{"formula": "V₂Cu₃Sb₄", "sg": "P6₃/mmc", "xc": "r2SCAN", "ρ_calc [g/cm^3]": 7.73, "energy above the lowest-energy combination of other phases [meV atom⁻¹]": 37, "atomisation energy per atom [eV per atom]": 3.56, "DOS at EF [per eV per atom]": 0.28}
{"formula": "glassy Sb₀.₂Te₀.₄₃Se₀.₃₇", "xc": "r2SCAN+rVV10", "remark": "a learned potential made the glass", "density d [g/cm^3]": 5.47}
{"formula": "BaLa₇As₆SeS", "sg": "Pmmm", "xc": "r2SCAN+rVV10", "ρ_calc [g/cm^3]": 5.86, "energy above the lowest-energy combination of other phases [meV atom⁻¹]": 31, "atomisation energy per atom [eV per atom]": 5.47, "DOS at EF [per eV per atom]": 0.18}
{"formula": "Ca₃Rh₂Bi₃", "sg": "Cmcm", "xc": "r2SCAN+rVV10", "ρ_calc [g/cm^3]": 7.87, "energy above the lowest-energy combination of other phases [meV atom⁻¹]": 40, "atomisation energy per atom [eV per atom]": 3.96, "DOS at EF [per eV per atom]": 0.46}
{"formula": "KNaTe", "sg": "P4/nmm", "xc": "HSE06", "ρ_calc [g/cm^3]": 2.989, "nearest-neighbor distance averaged over all atoms [angstrom]": 3.267, "lattice constant a [angstrom]": 5.039, "unit cell dimension c [angstrom]": 8.300, "average distance from Te to its 9 nearest neighbors [angstrom]": 3.435}
{"formula": "Y₃AgS", "sg": "Pnma", "xc": "r2SCAN", "ρ_calc [g/cm^3]": 5.24, "energy above the lowest-energy combination of other phases [meV atom⁻¹]": 20, "atomisation energy per atom [eV per atom]": 4.67, "DOS at EF [per eV per atom]": 0.50}
{"formula": "La₂NiCoO₆", "sg": "P2₁/c", "xc": "r2SCAN+U", "ρ_calc [g/cm^3]": 7.11, "energy above the lowest-energy combination of other phases [meV atom⁻¹]": -12}
{"formula": "triuranium disilicide", "sg": "P4/mbm", "xc": "r2SCAN", "ρ_calc [g/cm^3]": 11.7, "measured": "density 12.2 g/cm³ (ε, tetragonal)"}